alpha-Ga4GeO8 [C2/m], Ga-on-Ge antisite defect
functional: DD-RSH-CAM
remark: further charges may be stable
(+/0) charge transition level above the VBM: 1.63 eV
(+/0) charge transition level below the CBM: 4.33 eV
(0/-) charge transition level above the VBM: 2.28 eV
(0/-) charge transition level below the CBM: 3.67 eV

Al2CuAgTe4 [I-4], substitutional Mn impurity at the Cu site
functional: HSE06
(+/0) charge transition level above the VBM: 1.95 eV
(+/0) charge transition level below the CBM: 0.17 eV

Si2CN4 [Aea2], Si interstitial
functional: r2SCAN with HSE06 band edges
remark: further charges may be stable
(-/2-) charge transition level above the VBM: 4.58 eV
(-/2-) charge transition level below the CBM: 1.19 eV

SnCdAsP [I2_12_12_1], substitutional Sb impurity at the Sn site
functional: DD-RSH-CAM
(+/0) charge transition level above the VBM: 0.78 eV
(+/0) charge transition level below the CBM: 0.00 eV

β-Ga2Se3 [Cc], Se vacancy, site 4a at 0.13 0.41 0.36
functional: r2SCAN with HSE06 band edges
(2+/0) charge transition level above the VBM: 0.15 eV
(2+/0) charge transition level below the CBM: 1.96 eV
(0/-) charge transition level above the VBM: 1.79 eV
(0/-) charge transition level below the CBM: 0.31 eV
(-/2-) charge transition level above the VBM: 1.85 eV
(-/2-) charge transition level below the CBM: 0.26 eV

SnGeO4 [Cmmm], substitutional Al impurity at the Sn site
functional: DD-RSH-CAM
remark: further charges may be stable
(0/-) charge transition level above the VBM: 2.13 eV
(0/-) charge transition level below the CBM: 2.14 eV

BaGaF5 [P212121], interstitial H
functional: r2SCAN with HSE06 band edges
(+/-) charge transition level above the VBM: 6.11 eV
(+/-) charge transition level below the CBM: 2.43 eV

AlGa3N4 [Pm], substitutional Si impurity at the Ga site, Wyckoff 1b, (x, y, z) = (0.0, 0.5, 0.5)
functional: r2SCAN with HSE06 band edges
(+/0) charge transition level above the VBM: 3.68 eV
(+/0) charge transition level below the CBM: 0.04 eV

ZnYPO [R-3m], Zn vacancy
functional: HSE06
(0/-) charge transition level above the VBM: 0.02 eV
(0/-) charge transition level below the CBM: 2.02 eV
(-/2-) charge transition level above the VBM: 0.09 eV
(-/2-) charge transition level below the CBM: 1.95 eV

K6Si2O7 [P2_1/c], substitutional P impurity at the Si site
functional: r2SCAN with HSE06 band edges
remark: further charges may be stable
(+/-) charge transition level above the VBM: 4.58 eV
(+/-) charge transition level below the CBM: 0.67 eV

β-Ga2O3 [C2/m], Ca on Ga's site next to interstitial Li
functional: HSE06
(+/0) charge transition level above the VBM: 0.50 eV
(+/0) charge transition level below the CBM: 3.68 eV

FrSc(SeO4)2 [P-3], Zn on Sc's site
functional: HSE06
remark: further charges may be stable
(0/-) charge transition level above the VBM: 1.05 eV
(0/-) charge transition level below the CBM: 5.17 eV

SmCsSiS4 [P2_12_12_1], Cs vacancy
functional: r2SCAN+rVV10 with HSE06 band edges
remark: further charges may be stable; 4f levels left out
(0/-) charge transition level above the VBM: 0.69 eV
(0/-) charge transition level below the CBM: 3.13 eV

Al3O3N [R-3m], O vacancy
functional: DD-RSH-CAM
(-/2-) charge transition level above the VBM: 7.05 eV
(-/2-) charge transition level below the CBM: 0.26 eV

anatase (TiO2), N–Y defect pair (N(O)–Y(Ti))
functional: HSE06
(+/2-) charge transition level above the VBM: 2.43 eV
(+/2-) charge transition level below the CBM: 1.22 eV

Hf3Ba2O8 [C2/m], O vacancy, Wyckoff 8j, x = 0.09, y = 0.22, z = 0.89
functional: DD-RSH-CAM
(2+/+) charge transition level above the VBM: 4.47 eV
(2+/+) charge transition level below the CBM: 2.80 eV
(+/0) charge transition level above the VBM: 5.55 eV
(+/0) charge transition level below the CBM: 1.72 eV
(0/-) charge transition level above the VBM: 6.71 eV
(0/-) charge transition level below the CBM: 0.56 eV

Ca4GeP4 [P42/nmc], C on P's site
functional: r2SCAN with HSE06 band edges
remark: further charges may be stable
(2+/0) charge transition level above the VBM: 0.17 eV
(2+/0) charge transition level below the CBM: 0.64 eV
(0/-) charge transition level above the VBM: 0.65 eV
(0/-) charge transition level below the CBM: 0.16 eV

wurtzite BeO, oxygen divacancy (V(O)–V(O))
functional: HSE06
remark: v_O–v_O(-4) may not be converged
(2-/4-) charge transition level above the VBM: 8.69 eV
(2-/4-) charge transition level below the CBM: 0.89 eV

zinc blende InN, N vacancy
functional: HSE06
(+/0) charge transition level above the VBM: 0.47 eV
(+/0) charge transition level below the CBM: 0.00 eV

amorphous O0.6La0.2Al0.2, substitutional Si impurity at the O site, averaged over sites
functional: r²SCAN
remark: the same calculation in HSE06 failed its lab check; a learned potential made the glass
(2+/2-) charge transition level above the VBM: 3.27 eV

wurtzite GaN [P6_3mc], Li–Li defect pair (Li(Ga)–Li(Ga))
functional: HSE06
remark: Li_Ga–Li_Ga(-4) may not be converged
(3-/4-) charge transition level above the VBM: 2.85 eV
(3-/4-) charge transition level below the CBM: 0.35 eV

ZrHfO4 [Pc], substitutional F impurity at the O site, ordered alloy phase
functional: r²SCAN
(+/0) charge transition level above the VBM: 4.44 eV
(0/-) charge transition level above the VBM: 4.52 eV

CdHgTe2 [P-4m2], Cd vacancy
functional: r2SCAN+rVV10 with HSE06 band edges
(0/2-) charge transition level above the VBM: 0.23 eV
(0/2-) charge transition level below the CBM: 0.49 eV

NaSn2P3O12 [R-3c], substitutional Cr impurity at the Sn site
functional: r2SCAN with HSE06 band edges
(0/-) charge transition level above the VBM: 2.14 eV
(0/-) charge transition level below the CBM: 3.22 eV

M'-TaYO4 [P2/c], O vacancy, Wyckoff position 4g (0.27, 0.44, 0.99)
functional: DD-RSH-CAM
(-/2-) charge transition level above the VBM: 6.13 eV
(-/2-) charge transition level below the CBM: 0.80 eV

GaInN2 [I-42d], In vacancy
functional: HSE06
remark: further charges may be stable
(3+/2+) charge transition level above the VBM: 1.03 eV
(3+/2+) charge transition level below the CBM: 0.47 eV

GaMg2SbN4 [Pmn2_1], substitutional C impurity at the N site, Wyckoff 4b, (x, y, z) = (0.25, 0.18, 0.61)
functional: HSE06
(0/-) charge transition level above the VBM: 1.73 eV
(0/-) charge transition level below the CBM: 0.91 eV

MgBeSe2 [I-42d], interstitial Be
functional: r2SCAN with HSE06 band edges
(2+/0) charge transition level above the VBM: 2.50 eV
(2+/0) charge transition level below the CBM: 1.14 eV

orthorhombic Ta2Bi2CaO9, substitutional N impurity at the O site, Wyckoff 8b, (x, y, z) = (0.09, 0.45, 0.15)
functional: HSE06
(3+/2+) charge transition level above the VBM: 0.34 eV
(3+/2+) charge transition level below the CBM: 3.91 eV

Y2O2Te [I4/mmm], O interstitial
functional: r2SCAN with HSE06 band edges
remark: further charges may be stable
(0/2-) charge transition level above the VBM: 0.93 eV
(0/2-) charge transition level below the CBM: 0.72 eV

9R-BaSiO3, O vacancy, 18h site at (0.14, 0.86, 0.56)
functional: r2SCAN with HSE06 band edges
remark: further charges may be stable
(2+/+) charge transition level above the VBM: 3.66 eV
(2+/+) charge transition level below the CBM: 1.65 eV
(+/0) charge transition level above the VBM: 3.74 eV
(+/0) charge transition level below the CBM: 1.57 eV

MgZn2O3 [Imm2], Li on Mg's site
functional: r2SCAN with HSE06 band edges
remark: further charges may be stable
(0/-) charge transition level above the VBM: 0.89 eV
(0/-) charge transition level below the CBM: 2.31 eV